Computed values

Formula & Space group & Functional & Result \\
\hline
AuSbPo & C2/c & r2SCAN+rVV10 & field gradient Vzz (Sb) -13.5 ×10²¹ V/m²; field gradient's asymmetry (Sb) 0.89; quadrupole coupling size (Sb) 177 MHz; highest NQR line (Sb) 47.7 MHz; field gradient Vzz (Po) 49.4 ×10²¹ V/m²; field gradient's asymmetry (Po) 0.52 \\
CsCrUO6(OH)·H2O & P21/c & r2SCAN & field gradient Vzz (Cs) -6.31 ×10²¹ V/m²; field gradient's asymmetry (Cs) 0.75; quadrupole coupling size (Cs) 0.523 MHz; highest NQR line (Cs) 0.105 MHz; field gradient Vzz (Cr) 1.44 ×10²¹ V/m²; field gradient's asymmetry (Cr) 0.94 \\
Ga2Co7Sc3 & R-3m & r2SCAN & field gradient Vzz (Ga) -8.26 ×10²¹ V/m²; field gradient's asymmetry (Ga) 0.00; quadrupole coupling size (Ga) 34.2 MHz; highest NQR line (Ga) 17.1 MHz \\
C14H16N2O6S2 & P2_1/c & r2SCAN+rVV10 & field gradient Vzz (N) -5.22 ×10²¹ V/m²; field gradient's asymmetry (N) 0.42; quadrupole coupling size (N) 2.58 MHz; highest NQR line (N) 2.20 MHz; field gradient Vzz (S) -20.0 ×10²¹ V/m²; field gradient's asymmetry (S) 0.37 \\
GaCoMgO4 & P4_122 & r2SCAN+U & field gradient Vzz (Mg) -0.24 ×10²¹ V/m²; field gradient's asymmetry (Mg) 0.93; quadrupole coupling size (Mg) 1.14 MHz; highest NQR line (Mg) 0.305 MHz; field gradient Vzz (Co) -0.69 ×10²¹ V/m²; field gradient's asymmetry (Co) 0.72 \\
Pd4Cu3SrO12 & Im-3 & r2SCAN+U & field gradient Vzz (Sr) 0.00 ×10²¹ V/m²; field gradient Vzz (Cu) -8.02 ×10²¹ V/m²; field gradient's asymmetry (Cu) 0.16; quadrupole coupling size (Cu) 42.6 MHz; highest NQR line (Cu) 21.4 MHz; field gradient Vzz (O) -16.1 ×10²¹ V/m² \\
Rh8MgY3 & R3m & r2SCAN & field gradient Vzz (Mg) -0.11 ×10²¹ V/m²; field gradient's asymmetry (Mg) 0.00; quadrupole coupling size (Mg) 0.533 MHz; highest NQR line (Mg) 0.160 MHz \\
Ba3Co3TeO14P2 & P321 & r2SCAN+U & field gradient Vzz (Ba) -4.91 ×10²¹ V/m²; field gradient's asymmetry (Ba) 0.96; quadrupole coupling size (Ba) 28.0 MHz; highest NQR line (Ba) 16.0 MHz; field gradient Vzz (Co) 5.79 ×10²¹ V/m²; field gradient's asymmetry (Co) 0.28 \\